DFT results

a bilayer with WSi$_2$N$_4$ on top of ZrNCl was studied in r²SCAN+rVV10 with HSE06 band edges (remark: this method failed a lab check: barrier for holes), where its hole barrier from the lower sheet into the upper equals -1.774 eV.
a bilayer with PtSeS on top of ZrNI was studied in r²SCAN+rVV10 with HSE06 band edges (remark: this method failed a lab check: barrier for holes), where its hole barrier from the lower sheet into the upper equals 1.262 eV.
In2Se3-tet on PtSTe was studied in r²SCAN+rVV10 with HSE06 band edges (remark: this method failed a lab check: barrier for holes), where its hole barrier from the lower sheet into the upper equals 0.498 eV.
a bilayer with WSeS on top of Mo$_{0.75}$W$_{0.25}$Se$_2$ was studied in r²SCAN+rVV10 with HSE06 band edges (remark: this method failed a lab check: barrier for holes), where its hole barrier from the lower sheet into the upper equals 0.357 eV.
Within r²SCAN+rVV10 with HSE06 band edges, a bilayer with InOBr on top of PtSeS (remark: this method failed a lab check: barrier for holes) is found to have a hole barrier from the lower sheet into the upper of 1.21 eV.
Within r²SCAN+rVV10 with HSE06 band edges, a bilayer with HfSeS on top of GaS (remark: this method failed a lab check: barrier for holes) is found to have a hole barrier from the lower sheet into the upper of -0.683 eV.
a bilayer with MoSeS on top of PtTeS was studied in r²SCAN+rVV10 with HSE06 band edges (remark: this method failed a lab check: barrier for holes), where its hole barrier from the lower sheet into the upper equals -0.133 eV.
a bilayer with WSi$_2$N$_4$ on top of CdPSe$_3$ was studied in r²SCAN+rVV10 with HSE06 band edges (remark: this method failed a lab check: barrier for holes), where its hole barrier from the lower sheet into the upper equals -0.517 eV.
Within r²SCAN+rVV10 with HSE06 band edges, a bilayer with ZrSSe on top of WTeS (remark: this method failed a lab check: barrier for holes) is found to have a hole barrier from the lower sheet into the upper of 0.268 eV.
Within r²SCAN+rVV10 with HSE06 band edges, a bilayer with MgI$_2$ on top of In2Se3-tet (remark: this method failed a lab check: barrier for holes) is found to have a hole barrier from the lower sheet into the upper of 1.27 eV.
a bilayer with WS$_2$ on top of HgI$_2$ was studied in r²SCAN+rVV10 with HSE06 band edges (remark: this method failed a lab check: barrier for holes), where its hole barrier from the lower sheet into the upper equals -0.594 eV.
Within r²SCAN+rVV10 with HSE06 band edges, a bilayer with InSe on top of MoSi$_2$N$_4$ (remark: this method failed a lab check: barrier for holes) is found to have a hole barrier from the lower sheet into the upper of 0.469 eV.
Within r²SCAN+rVV10 with HSE06 band edges, a bilayer with ScOBr on top of PdS$_2$ (remark: this method failed a lab check: barrier for holes) is found to have a hole barrier from the lower sheet into the upper of 1.89 eV.